First-principles data

compound	method	gravimetric heat capacity at constant volume (298 K) [J/(g K)]
PbSb2O6-type CaSb2O6	DFT (r2SCAN)	0.433